Calculated properties

Compound; Space group; Case; Theory; Remark; Result
I4/mmm TiAl3(112) on Ia-3 Y2O3(110); -; -; r2SCAN+rVV10; this method failed a lab check: work of separation; interfacial work of separation 1.19 J/m2
Mo₃Mn₃B₈; Pmm2, no. 25; -; r²SCAN; -; E_form -0.44 eV/atom
P63/mmc Zr(10-10) on Fm-3m Cu(100), fit 3; -; -; r2SCAN+rVV10; -; "interfacial work of separation 3.58 J/m2; shortest interatomic distance across the interface 2.61 Å; work function difference (film minus the substrate) -0.791 eV"
hexagonal ZrNi₃(101̄0) on top of tetragonal InGaP₂(100) [zincblende (110)]; -; -; r2SCAN+rVV10 with HSE06 band edges; this method failed a lab check: a barrier's change between two metals on one substrate; "n-SBH 0.70 eV; p-SBH 1.08 eV"
Ca₂NiRh₃; R3̄m, no. 166; -; r²SCAN; metallic, and in good metals electrons carry most of the heat; "Pugh ratio (K/G) 2.34; longitudinal speed of sound 5.26 km/s; transverse sound velocity 2.74 km/s; mean sound velocity vm 3.07 km/s; Debye temperature θD 356 K; minimum lattice thermal conductivity 0.91 W/mK"
TaNiP₂; Pnma, no. 62; -; r²SCAN; -; "shear modulus G 110 GPa; Young modulus 277 GPa; Poisson's ratio ν 0.26; density 9.18 g cm⁻³; B 193 GPa; elastic anisotropy index Aᵁ 0.23"
TiV5Mn6; Cmmm; -; r²SCAN; -; "μ0M 0.15 T; spin polarisation P(EF) -2 %"
Ba₃Ru₄Ga₄; I4̄3m, no. 217; -; r²SCAN; -; "R(450 nm) 45 %; R(550 nm) 41 %; R(633 nm) 52 %; R(650 nm) 54 %"
iodyl fluoride (IO₂F); Cc, no. 9; +1% (010) biaxial strain; rVV10; -; frequency of the lowest Γ-point optical mode (negative values denote imaginary frequencies) 83.72 cm⁻¹
MgNi2O4; I41/a; -; r2SCAN+U; -; "nearest-neighbour Ni–O distance 1.88 Å; nearest-neighbour Mg–O distance 1.96 Å"
Rb₂AgVS₄; Fddd, no. 70; -; r²SCAN; -; cohesive energy E_coh 3.73 eV/atom
YScZn3; C2/m; -; r²SCAN; -; "volume-normalised absorption cross-section of a small spherical particle in water over 400–700 nm 20 μm²/μm³; volume-normalised absorption cross-section of a small spherical particle in water over 700–1350 nm 3.9 μm²/μm³"
ordered GaP₀.₂As₀.₂Sb₀.₆; R3m, no. 160; -; r²SCAN; -; frequency of the lowest Γ-point optical mode (negative values denote imaginary frequencies) 37.52 cm⁻¹
B₃AsO₆; C2/c, no. 15; -; r²SCAN; -; "density 2.66 g cm⁻³; E_coh 6.05 eV/atom"
Ta₂Nb₅; I4/mmm, no. 139; -; PET-OMAD-S (machine-learned potential); -; frequency of the lowest Γ-point optical mode (negative values denote imaginary frequencies) 38.69 cm⁻¹
tetragonal TeO₂(110)/hexagonal ZnS(0001)A [4H polytype] stack; -; -; r2SCAN+rVV10; -; "interfacial work of separation 1.01 J/m2; shortest interatomic distance across the interface 1.88 Å"